First-principles data

Compound, Space group, System, Method, Remark, Result
Sn2Cd3SeTe4, R-3m, on the lattice of Sn2Ge3SeTe4, LDA, doubtful, DOS within ~0.2 eV of EF 0.263 states/eV per atom
K8As2Se, Immm, -, r2SCAN+rVV10, -, convex hull distance ΔE_hull 14 meV atom⁻¹; cohesive energy per atom 2.15 eV/atom; D_calc 2.44 g/cm^3
SnC6Si, Amm2, +2% uniaxial strain along [010], LDA, -, computed band gap 0.00 eV
La6RhCl11, C2/m, -, r2SCAN+rVV10, -, E(VB) − E(VB−1) 0.16 eV
P63/mmc YCuO2(11-20) on P63mc GaN(0001)A, -, -, r2SCAN+rVV10, -, work per unit area to separate the interface into two free surfaces 2.38 J/m²; shortest distance across the interface 1.88 Å; interface dipole potential step ΔV 0.356 eV
CuAs2O6, C2/m, -, r2SCAN and HSE06, -, highest polar longitudinal optical phonon frequency 781 cm⁻¹
Sc2PdO, C2/m, -, r2SCAN, -, Sc 3d projected DOS at the Fermi level (states/eV per Sc atom) 0.72; Pd 4d projected DOS at the Fermi level (states/eV per Pd atom) 0.081; O 2p projected DOS at the Fermi level (states/eV per O atom) 0.050
Ga2BiP (102) surface, I-42d, -, r2SCAN+rVV10, -, surface energy 0.70 J/m²
AgMg2InS4, I-42m, Ce atom occupying an Ag lattice site, HSE06, further charges may be stable, (+1/+2) level relative to the valence band maximum 2.53 eV; (+1/+2) level's depth below the conduction band minimum 0.29 eV
WCoIr2, Amm2, -, r2SCAN, -, total magnetic moment per atom 0.00 Bohr magnetons per atom
Sr4HfO6, R-3c, -, r2SCAN, -, bulk modulus B 97 GPa
Rb2Mo3O9(SeO3), P6_3, -, r2SCAN, -, mean net atomic charge of Rb from Bader analysis 0.92 e; mean net atomic charge of Mo from Bader analysis 2.83 e; mean net atomic charge of Se from Bader analysis 2.11 e; mean net atomic charge of O from Bader analysis -1.04 e